Sc2SnTe4 [C2/m], 119Sn Mössbauer spectrum; r2SCAN+rVV10; δ(Sn) relative to CaSnO3 or SnO2: 3.76 mm/s; Sn Mössbauer ΔE_Q: -0.10 mm/s; electric field gradient V_zz at Sn: 1.14 ×10²¹ V/m²; EFG asymmetry (Sn): 0.26
sulphur trioxide [#40]; r2SCAN+rVV10; electron effective mass m_e* along the a direction: 0.32 m0; electron effective mass along c: 2.5 m0; b-axis electron effective mass: 4.8 m0